Computed values

r2SCAN+rVV10 run on Ga₃B₂P₅ [R3m] finished: conventional cell volume (hexagonal axes) = 498.4 Å³, number of atoms in the cell = 30
PET-MAD-S 1.6 (machine-learned potential) run on intermetallic La₄Rh₂Cu₃Au [Cm] finished: conventional cell volume = 448.7 Å³, number of atoms in the cell = 20
DFT-PBEsol run on GeSnC₂ [P4̄m2] finished: conventional cell volume = 55.29 Å³, number of atoms in the cell = 4
DFT-PBEsol run on intermetallic MgCu₂In [Fm3̄m] finished: conventional cell volume (16 atoms) = 246.7 Å³
DFT-r2SCAN run on LiYF4 [I-43d] finished: conventional cell volume = 924.5 Å³, number of formula units Z = 12
r2SCAN+rVV10 run on Au₂BaAsSe₄ [I222] finished: conventional cell volume = 441.1 Å³, number of atoms in the cell = 16
r2SCAN+D3(BJ) run on Hf₃S₄Te₂ [C2/m] finished: conventional cell volume (18 atoms) = 474.4 Å³
DFT-r2SCAN run on intermetallic Rh₂CoSn [I4/mmm] finished: conventional cell volume (8 atoms) = 117.5 Å³, volume per atom = 14.69 Å³
r2SCAN+rVV10 run on YAu3P2 [C2/m] finished: conventional cell volume = 548.6 Å³, number of formula units Z = 4
rigid-ion Morse (force field) run on lithium aluminum oxide (LiAlO₂) [P3m1] finished: conventional cell volume = 38.72 Å³, number of formula units Z = 1
optB86b-vdW run on Zr₂MgN₃Br [P4/mmm] finished: conventional cell volume = 100.3 Å³, number of atoms in the cell = 7
DFT-HSE06 run on intermetallic ZrTa₂Mo₆ [P3̄1m] finished: conventional cell volume = 148.4 Å³, number of formula units Z = 1
DFT-r2SCAN run on LiAg3Pt2O6 [C2/m] finished: conventional cell volume (Z = 2) = 301.9 Å³, volume per atom = 12.58 Å³
MACE-MPA-0 (machine-learned potential) run on Ti6Al3CN2 [Cm] finished: conventional cell volume (24 atoms) = 320.8 Å³
r2SCAN+rVV10 run on RbBeP [Pnma] finished: conventional cell volume = 290.4 Å³, number of formula units Z = 4
DFT-r2SCAN run on B1 CaSe finished: conventional cell volume = 209.0 Å³, number of atoms in the cell = 8